Simulation summary

Hf3TaN2 (Cmcm) was studied in r2SCAN meta-GGA, where its net magnetic moment equals 0.00 μB per formula unit.
Within HSE06+D3, Bi2ZnTiO6 (Pmm2) is found to have a total magnetic moment of 0.00 μB/formula unit.
Fe2NO5 (I41/amd) was studied in DFT (PBE), where its net magnetic moment equals 0.00 μB per formula unit.
Within r2SCAN meta-GGA, Li2B5C2N3 (C2221) is found to have a net moment of 0.00 μB/formula unit.
Within r2SCAN meta-GGA, Mn2FeIr (I-4m2) is found to have a total magnetic moment per formula unit of 3.2 μB.
V2NF3 (P4/mmm) was studied in r2SCAN+U, where its total spin moment per formula unit equals 0.00 μB.
Within DFT (PBEsol), Mn2VSi (F-43m) (remark: doubtful; another spin order may be lower) is found to have a magnetic moment of 1.01 μB/formula unit.
Within r2SCAN+rVV10, Pd5Ge (C2/m) is found to have a magnetic moment per formula unit of 0.00 μB.
CuAuReCl6 (R3) was studied in rev-vdW-DF2 (remark: another spin order may be lower), where its net magnetic moment equals 3.00 μB/formula unit.
Within r2SCAN meta-GGA, KGe2N3 (Pbcn) is found to have a M_tot per f.u. of 0.00 Bohr magnetons.
Within r2SCAN meta-GGA, MgRhIn4 (I4/mcm) is found to have a total spin moment of 0.00 μB per formula unit.
Ge2Br (P-3m1) was studied in rev-vdW-DF2, where its total spin moment equals 0.00 μB/formula unit.
LiOsF6 (R-3) was studied in HSE06 hybrid DFT (remark: other calculations of this phase find no net moment), where its magnetic moment per formula unit equals 3.00 μB.
TeS2 (P2/c) was studied in r2SCAN+D4, where its magnetic moment equals 0.00 μB/formula unit.
Within WC, Cd3CoO4 (Pm-3m) (remark: not the ground state) is found to have a magnetic moment per formula unit of 3.01 μB.
SrCuZnGaS4 (Cc) was studied in r2SCAN meta-GGA, where its net moment equals 0.00 μB/formula unit.